Computed values

Ni2RhCu (space group P4/mmm) was studied in r²SCAN, where its plasma frequency equals 6.23 eV, its root-mean-square Fermi velocity equals 5.38 ×10⁵ m/s, its ρ0 × λ equals 7.68 ×10⁻¹⁶ Ω m², its smallest principal plasma frequency equals 5.76 eV, its ħω_p (max) equals 6.45 eV and its electrical resistivity times electron mean free path (ρ·λ) for transport along the best axis equals 6.87 ×10⁻¹⁶ Ω m².